α-quartz SiO2 in No. 154, C-Li pair (C(O)–Li(i)) by r2SCAN meta-GGA (remark: the host may rearrange around C_O–Li_i(+3); C_O–Li_i(+3) may not be converged) → binding energy (positive if they attract) (C_O(+2) + Li_i(+1) → C_O–Li_i(+3)) -1.71 eV
HfO2 in Pca21, F on O's site next to La on Hf's site by r2SCAN meta-GGA (remark: the host may rearrange around F_O–La_Hf(+2); the host may rearrange around La_Hf(+1)) → binding energy (positive if they attract) (F_O(+1) + La_Hf(+1) → F_O–La_Hf(+2)) 0.10 eV
diamond cubic Si in No. 227, P-C pair (P(Si)–C(i)) by HSE06 hybrid DFT → binding energy (positive if they attract) (Fermi level at the valence band's top) -0.04 eV, binding energy (positive if they attract) (Fermi level at mid-gap) 0.60 eV, binding energy (positive if they attract) (Fermi level at the conduction band's bottom) 1.47 eV, binding energy (positive if they attract) (between neutral defects) 1.17 eV
beta-Ga2O3 in No. 12, Ti-Zr pair (Ti(Ga)–Zr(Ga)) by HSE06 hybrid DFT → binding energy (positive if they attract) (Fermi level at the host's own trapped hole's level) -0.29 eV, binding energy (positive if they attract) (Fermi level at mid-gap) -0.29 eV, binding energy (positive if they attract) (Fermi level at the conduction band's bottom) 0.09 eV, binding energy (positive if they attract) (between neutral defects) 0.09 eV
ordered Hf0.5Zr0.5O2 in No. 7, Sr-H pair (Sr(Hf)–H(i)), an ordered alloy by r2SCAN meta-GGA (remark: the host may rearrange around Sr_Hf–H_i(+2); the host may rearrange around Sr_Hf(+1)) → binding energy (positive if they attract) (Sr_Hf(+1) + H_i(+1) → Sr_Hf–H_i(+2)) 0.26 eV
wurtzite GaN, Be-Fe pair (Be(Ga)–Fe(Ga)) by HSE06 hybrid DFT → binding energy (positive if they attract) (Be_Ga(0) + Fe_Ga(0) + h⁺ → Be_Ga–Fe_Ga(+1)) 0.25 eV, binding energy (positive if they attract) (Be_Ga(0) + Fe_Ga(0) → Be_Ga–Fe_Ga(0)) 0.23 eV, binding energy (positive if they attract) (Be_Ga(-1) + Fe_Ga(0) → Be_Ga–Fe_Ga(-1)) 0.01 eV, binding energy (positive if they attract) (Be_Ga(-1) + Fe_Ga(-1) → Be_Ga–Fe_Ga(-2)) -0.41 eV
InGaZnO4 in P2/m, Mg on Zn's site next to N on O's site, an ordered alloy by PBE0 (remark: Mg_Zn–N_O(+5) has rearranged away from the named sites; Mg_Zn–N_O(+5) may not be converged; N_O(+5) may not be converged) → binding energy (positive if they attract) (Mg_Zn(0) + N_O(+5) → Mg_Zn–N_O(+5)) -0.55 eV
m-ZrO2, Cl-F pair (Cl(O)–F(i)) by HSE06 hybrid DFT (remark: F_i can rearrange into a lower defect) → binding energy (positive if they attract) (Fermi level at mid-gap) 0.83 eV, binding energy (positive if they attract) (Fermi level at the conduction band's bottom) 0.60 eV